Simulation summary

crystal, symmetry, case, method, remark, result
CuMnCr4Se8, F-43m, -, r²SCAN, -, first-neighbor distance r(Cu–Se) 2.41 Å; first-neighbor distance r(Mn–Se) 2.46 Å; first-neighbor distance r(Cr–Se) 2.53 Å
wurtz-stannite Cu2HgSiSe4, -, "fluorine on the selenium site, 4b (0.23, 0.16, 0.36)", r2SCAN with HSE06 band edges, -, ε(0/+) − Ev 1.04 eV; Ec − ε(0/+) 0.01 eV
tetragonal Ni8Sb, "I4/mmm, no. 139", "(001) surface, thickness t = 5.4 Å", GGA-PBEsol, doubtful, "near-Fermi-level density of states (DOS, window half-width ≈ 0.2 eV) 1.584 states/eV per atom; degree of spin polarisation around EF -59.55 %"
tetragonal YSc2SnB, "P4/mmm, no. 123", -, r²SCAN, -, σ_abs/V for a small spherical nanoparticle in water at λ = 400–700 nm 11 μm²/μm³; σ_abs/V for a small spherical nanoparticle in water at λ = 700–1350 nm 4.2 μm²/μm³
orthorhombic KGaH2, "Cmcm, no. 63", holes in the valence band, HSE06+SOC, -, maximum S²σ/τ at 300 K 61 ×10¹⁰ W/(m K² s); maximum S²σ/τ at 600 K 86 ×10¹⁰ W/(m K² s); maximum S²σ/τ at 900 K 100 ×10¹⁰ W/(m K² s)
NbMn4Pt, F-43m, -, r²SCAN, -, magnitude of the Mn quadrupole coupling constant 17.2 MHz; highest nuclear quadrupole resonance frequency of manganese 4.74 MHz
trigonal TiNb2Ru2N5, "P3m1, no. 156", -, PET-OMAD-S (machine-learned potential), -, ΔHf -0.54 eV atom⁻¹
CaAgP3O9, P-1, -, r2SCAN shifted to the HSE06 gap, -, refractive index in the long-wavelength limit 1.64; optical permittivity ε_opt 2.70; refractive index n (λ = 589 nm) 1.66; birefringence Δn at long wavelengths 0.025; double refraction for 589 nm light 0.026; Abbe number 72
cubic SrAmHfTiO6, "F-43m, no. 216", -, r2SCAN+U, -, real part ε1 of the complex permittivity for 633 nm light 4.3; imaginary part of the relative permittivity at 633 nm 0.04
rhombohedral MgNbNi2Sn2, "R3m, no. 160", -, r²SCAN, -, elastic stiffness constant C11 182 GPa; elastic stiffness constant C12 82.8 GPa; elastic stiffness constant C13 81.2 GPa; elastic stiffness constant C33 175 GPa; elastic stiffness constant C44 66.2 GPa; elastic stiffness constant C14 1.8 GPa
orthorhombic InAlN2, "Pmc21, no. 26", "nitrogen vacancy defect, Wyckoff position 2a (0, 0.19, 0.59)", r2SCAN with HSE06 band edges, further charges may be stable, ε(2+/3+) − Ev 0.35 eV; Ec − ε(2+/3+) 2.15 eV; ε(+/2+) − Ev 0.37 eV; Ec − ε(+/2+) 2.13 eV; ε(0/+) − Ev 2.48 eV; Ec − ε(0/+) 0.03 eV
trigonal Fe2Co3Ge, "P-3m1, no. 164", "ε_[0001] = -1%, uniaxial", r²SCAN, -, ⟨ε⊥⟩ 0.194 %
Ga2AlInO4, R-3m, 2 + 2 superlattice, r²SCAN, -, volume per atom 12.1 Å³ per atom
Ti2Ir2In, P4/mbm, -, r²SCAN, -, lightness in the CIE L*a*b* color space 80; redness (a*) -2; b* 3; CIELAB chroma C* 3
triclinic C14H22Cu3O16S2, "P-1, no. 2", -, r2SCAN+rVV10 shifted to the HSE06 gap, -, principal refractive index at 589 nm (42° from b) 1.55; refractive index at 589 nm at 36° to the c axis 1.72; refractive index n at 36° from [100] (λ = 589 nm) 1.74
tetragonal Nb2Co2AlBi, "I-42d, no. 122", 600 K, r²SCAN, -, κL 5.7 W m-1 K-1; κ_lat without phonon-isotope scattering 5.7 W m-1 K-1; phonon thermal conductivity for a grain size of 100 nm 3.9 W m-1 K-1; lattice thermal diffusivity αL 2.4 mm²/s; isochoric heat capacity Cv 2.37 MJ/(m³ K); anharmonic phonon linewidth as a percentage of phonon frequency (weighted by heat capacity) 1.3
hexagonal Mn2Si, "P63/mmc, no. 194", -, r²SCAN, -, worst-axis resistivity scaling figure of merit ρ0 × λ 16.1 ×10⁻¹⁶ Ω m²; spin polarization of the current 85 %
orthorhombic BaMoON2, "C2221, no. 20", -, HSE06+SOC, -, ratio of a-axis electrical conductivity to relaxation time at 900 K without doping 6e-05 ×10¹⁸ per Ω m s; ratio of b-axis electrical conductivity to relaxation time at 900 K without doping 0.00015 ×10¹⁸ per Ω m s; intrinsic electrical conductivity in the c direction divided by the relaxation time at 900 K 3.4e-05 ×10¹⁸ per Ω m s
orthorhombic V2Mn3Al, "Cmmm, no. 65", "ε_[100] = +0.8%, uniaxial", r²SCAN, doubtful, frequency of the lowest Γ-point optical mode (negative values denote imaginary frequencies) 127.1 1/cm
Ni2Te4Br, R-3m, -, r2SCAN+rVV10, -, sliding energy barrier 6.18 meV/Å^2; sliding energy barrier (higher value if there are two interlayer gaps) 6.18 meV/Å^2
VCr3, P4/mmm, -, r²SCAN, -, shortest Cr–Cr distance 2.56 Å; first-neighbor distance r(V–Cr) 2.56 Å
tetragonal Mg2LaInSi, "I4mm, no. 107", -, r²SCAN, -, computed band-gap energy 0.00 eV
hexagonal LiAl2(OH)6Br, -, -, r2SCAN+rVV10, -, valence-band hole effective mass within the ab plane 6.5 mₑ; hole effective mass along the c axis 3.7 mₑ
monoclinic NaSrB5O9, "P21/c, no. 14", -, r2SCAN shifted to the HSE06 gap, -, direct optical absorption onset E_onset at 1 μm⁻¹ 7.49 eV; computed E_onset − Eg 0.42 eV; direct optical absorption onset E_onset at 10 μm⁻¹ 8.55 eV; direct absorption coefficient at 589 nm 0.00 per μm; ideal PCE at 0.5 μm absorber thickness (direct transitions only) 0.0 %
P-4m2 InGaAs2(001) [zincblende (100)] on C2/m Al2O3(100), -, -, r2SCAN+rVV10 with HSE06 band edges, -, valence band lineup (InGaAs2 measured from Al2O3) 4.06 eV; conduction band lineup (InGaAs2 measured from Al2O3) -2.02 eV
Y6ScMg5, Immm, -, r²SCAN, -, total magnetic moment per atom 0.04 μ_B/atom
orthorhombic BaSnS3, "Pnma, no. 62", -, r2SCAN and r2SCAN+rVV10, -, optical permittivity ε_opt 6.81; ionic dielectric constant 8.85; real part of the refractive index 2.61; refractive index anisotropy (Δn) 0.201; normal-incidence reflectivity from ε∞ 0.199; electronic polarizability 19.2 Å³ per formula unit
monoclinic Sc2MnAlBi, "P2/m, no. 10", -, r2SCAN+rVV10, the magnetic order is undecided, total magnetic moment per atom 0.65 μ_B/atom
tetragonal SrIn6Ga2, "P4/mmm, no. 123", -, r²SCAN, -, bare intraband plasma frequency ħω_p 5.94 eV; minimum Drude plasma frequency over polarization directions 5.21 eV; lowest-energy plasmon 11.47 eV; −ε′/ε″ (633 nm) 1.1; fraction of incident sunlight absorbed by an opaque specimen 21 %; luminous transmittance T_lum for a 10 nm thin film 14 %
orthorhombic MnRuZn4, "Immm, no. 71", -, HSE, not the ground state, total magnetic moment per atom 0.74 μ_B/atom
orthorhombic TaCoSi, "Pnma, no. 62", -, "PBEsol+DMFT at 600 K with a fixed double counting, paramagnetic", -, band gap of the paramagnetic state from DMFT 0.0 eV; DMFT quasiparticle mass enhancement m*/mb 1.23; DMFT-calculated electronic heat capacity coefficient per f.u. 1.9 mJ/(mol K²); largest equal-time local moment ⟨m_z²⟩^(1/2) from dynamical mean-field theory (DMFT) 1.38 Bohr magnetons; largest PM-state long-lived site magnetic moment along one axis calculated with DMFT 0.08 Bohr magnetons
CdPu4O12, C2/m, -, r2SCAN+U, -, total magnetic moment per atom 0.59 μ_B/atom